DFT results

Task: estimate the Boltzmann equation in r2SCAN, with Hg's mass set to 24.3 result for HgMgO₂ in R-3m, rhombohedral (temperature: 300, mass of: Hg, mass: 24.3).
Answer: off-diagonal share of the phonon thermal conductivity at 300 K from r2SCAN Boltzmann transport with one atomic species assigned a different mass 0.82 %, relative weight of four-phonon processes in the scattering of heat-conducting phonons at 300 K after changing the mass of one atomic species (r2SCAN Boltzmann transport) 9.1 %, phonon mean free path at 50% cumulative lattice thermal conductivity at 300 K (BTE, r2SCAN, one element's mass changed) 27.6 nm, lattice thermal conductivity along the a axis at 300 K from the Boltzmann transport equation in r2SCAN with the atomic mass of one element changed 24.44 W/m·K, κ_l,b (300 K, BTE, r2SCAN, mass substitution on one element) 24.44 W/m·K and r²SCAN Boltzmann transport lattice thermal conductivity κ_lat along c at 300 K with an artificial mass for one element 42.28 W/m·K